Calculated properties

ordered Zr0.5Ti0.5Si2 (space group Amm2), 1 + 1 superlattice
functional: PBEsol+DMFT
γ_el: 1.590 mJ/(mol K²)